At the r²SCAN level, monoclinic ordered Ga0.8Al0.2Sb (space group Cm, No. 8) shows a formation energy of -0.23 eV atom⁻¹.